Ta₃Te₂ [I4/mmm]
functional: r²SCAN+rVV10
density: 11.86 g/cm^3
energy relative to the most stable decomposition products: 7 meV/atom
cohesive energy per atom: 6.29 eV/atom
Fermi-level density of states: 0.45 per eV per atom

Li₂P₂Zr [P3̄m1]
functional: DFT (r2SCAN)
density: 3.25 g/cm^3
energy relative to the most stable decomposition products: -26 meV/atom
cohesive energy per atom: 4.21 eV/atom
Fermi-level density of states: 0.03 per eV per atom

Ge₂MgO₈Sr₃ [P3̄m1]
functional: DFT (r2SCAN)
density: 4.91 g/cm^3
cohesive energy per atom: 5.37 eV/atom

C₂GdN₄Na [R3̄m]
functional: DFT (r2SCAN)
density: 3.66 g/cm^3
energy relative to the most stable decomposition products: 52 meV/atom
cohesive energy per atom: 5.68 eV/atom

Ba₂LiMgSi₂ [P4̄m2]
functional: DFT (PBE)
density: 3.57 g/cm^3
energy relative to the most stable decomposition products: 45 meV/atom
cohesive energy per atom: 2.99 eV/atom
Fermi-level density of states: 0.56 per eV per atom

GeLaNaS₄ [P2₁]
functional: DFT (r2SCAN)
density: 3.32 g/cm^3
energy relative to the most stable decomposition products: 9 meV/atom
cohesive energy per atom: 4.38 eV/atom

RhTe [Pm3̄m]
functional: DFT (PBEsol)
density: 10.60 g/cm^3
Fermi-level density of states: 0.81 per eV per atom

W2OsB2 [Cmmm], no spin
functional: DFT (r2SCAN)
density: 17.09 g/cm^3
cohesive energy per atom: 7.46 eV/atom
Fermi-level density of states: 0.501 per eV per atom

PaRb₂Se₆Ta [P6₃mc], non-spin-polarized
functional: r²SCAN+rVV10
density: 5.67 g/cm^3
cohesive energy per atom: 4.59 eV/atom

Cu2WO4 [Fmm2]
functional: DFT (r2SCAN)
density: 6.75 g/cm^3
energy relative to the most stable decomposition products: 31 meV/atom

As₂Cs₂O₆Zr [P3̄m1]
functional: DFT (r2SCAN)
density: 4.86 g/cm^3
energy relative to the most stable decomposition products: 28 meV/atom
cohesive energy per atom: 4.88 eV/atom

CaAgBi [Pnma]
functional: DFT (r2SCAN)
density: 7.43 g/cm^3
energy relative to the most stable decomposition products: 11 meV/atom
Fermi-level density of states: 0.00 per eV per atom

MgPdTe [F-43m]
functional: r²SCAN+rVV10
density: 6.75 g/cm^3
cohesive energy per atom: 3.66 eV/atom
Fermi-level density of states: 0.03 per eV per atom

Y2Zn2In [P4/mbm]
functional: DFT (r2SCAN)
density: 6.20 g/cm^3
energy relative to the most stable decomposition products: 3 meV/atom
cohesive energy per atom: 3.23 eV/atom
Fermi-level density of states: 0.69 per eV per atom

SmYN2 [R-3m]
functional: r²SCAN+rVV10
density: 7.23 g/cm^3
energy relative to the most stable decomposition products: 9 meV/atom

natisite-type Li₂O₅SiTi
functional: DFT (r2SCAN)
density: 3.11 g/cm^3
energy relative to the most stable decomposition products: -16 meV/atom
cohesive energy per atom: 5.92 eV/atom

H₄MgNa₂ [Cmce]
functional: r²SCAN+rVV10
density: 1.47 g/cm^3
cohesive energy per atom: 2.22 eV/atom

Bi [I4₁/amd]
functional: r²SCAN+rVV10
density: 10.55 g/cm^3
cohesive energy per atom: 2.48 eV/atom
Fermi-level density of states: 0.521 per eV per atom
observed: Bi (R-3m): cohesive energy = 207 kJ/mol, or 2.15 eV per atom (atomisation energy); Bi (rhombohedral, R-3m): density = 9.8 g/cm³ (298 K)

Cd₈Hg₆La₂Zn₃ [R3̄m]
functional: DFT (r2SCAN)
density: 10.33 g/cm^3
energy relative to the most stable decomposition products: 51 meV/atom
cohesive energy per atom: 1.45 eV/atom
Fermi-level density of states: 0.29 per eV per atom

F₃Mn₂ [P3̄1m]
functional: r²SCAN+U
density: 3.00 g/cm^3
energy relative to the most stable decomposition products: 204 meV/atom

Ba2GdNbO6 [I4/m]
functional: DFT (r2SCAN)
density: 6.71 g/cm^3
energy relative to the most stable decomposition products: -56 meV/atom
cohesive energy per atom: 6.50 eV/atom

Br₄I₂Pb₃ [P3̄m1]
functional: r²SCAN+rVV10
density: 5.88 g/cm^3
energy relative to the most stable decomposition products: 28 meV/atom
cohesive energy per atom: 2.94 eV/atom

CuGaSe₄Si [I4̄]
functional: r²SCAN+rVV10
density: 4.97 g/cm^3
energy relative to the most stable decomposition products: 0 meV/atom
cohesive energy per atom: 3.79 eV/atom
observed: CuGaSe4Si (tetragonal): density = 4.74 g/cm³

CaO₅SiV [Cc]
functional: DFT (r2SCAN)
density: 3.66 g/cm^3
energy relative to the most stable decomposition products: -12 meV/atom
cohesive energy per atom: 6.26 eV/atom

I₆In₂Pt [R3̄]
functional: r²SCAN+rVV10
density: 6.07 g/cm^3
cohesive energy per atom: 2.57 eV/atom

ordered Rb₁.₅Na₀.₅PdH₂ [P2₁/m]
functional: DFT (r2SCAN)
density: 3.81 g/cm^3
energy relative to the most stable decomposition products: 39 meV/atom
cohesive energy per atom: 2.35 eV/atom

AsPd₂Se₃ [P2₁]
functional: r²SCAN+rVV10
density: 7.44 g/cm^3
energy relative to the most stable decomposition products: 17 meV/atom
cohesive energy per atom: 3.69 eV/atom
Fermi-level density of states: 0.46 per eV per atom

B₅LiTa₂W₂ [Cmcm]
functional: DFT (PBE)
density: 12.40 g/cm^3
energy relative to the most stable decomposition products: 60 meV/atom
cohesive energy per atom: 7.05 eV/atom
Fermi-level density of states: 0.34 per eV per atom

AgCdSr₂ [Fm3̄m]
functional: DFT (r2SCAN)
density: 5.24 g/cm^3
energy relative to the most stable decomposition products: 56 meV/atom
cohesive energy per atom: 2.14 eV/atom
Fermi-level density of states: 0.83 per eV per atom

LiMg₈O₁₀Sc [Cmmm]
functional: DFT (r2SCAN)
density: 3.59 g/cm^3
cohesive energy per atom: 5.40 eV/atom

Na2CoSiO4 [I-4]
functional: r²SCAN+U
density: 3.30 g/cm^3

Ba3CuZnSb3 [P-6]
functional: DFT (r2SCAN)
density: 5.56 g/cm^3
energy relative to the most stable decomposition products: 29 meV/atom
cohesive energy per atom: 3.35 eV/atom